According to PET-OMat-S (machine-learned potential), TiNbC2 (space group P4/mmm) has a volume of 10.9 Å³/atom. At the LAK level, a nanosheet of Pb3SnO4 (space group Pm, monoclinic) (number of layers: 2) (remark: doubtful) shows a surface electron affinity of 3.33 eV.